{"formula": "Sr3ZnON2", "sg": "P4/mmm, no. 123", "xc": "self-consistent phonons (a learned potential corrected by r2SCAN, on DFT's structure as the potential relaxed it when warm)", "onset temperature of phonon stability (SCPH, ML potential corrected to r²SCAN) [K]": 0.0, "σ^A (600 K, SCPH, r2SCAN-corrected MLIP, no zero-point motion)": 0.39, "static ω of the softest cell-doubling phonon (T = 600 K, SCPH, r²SCAN-corrected ML potential) [cm⁻¹]": 37, "static SCPH frequency of the lowest zone-center optical mode at 600 K using an r2SCAN-corrected MLIP [cm⁻¹]": 85, "lowest static phonon frequency in the supercell at 600 K (SCPH, r2SCAN-corrected potential) [cm⁻¹]": 37, "vibrational entropy at 600 K from SCPH with an r2SCAN-corrected machine-learning potential [J/(mol K)]": 307.3}